Calculated properties

With PBEsol, we obtain for TaIrSi [F-43m] a calculated bandgap energy of 0.74 eV.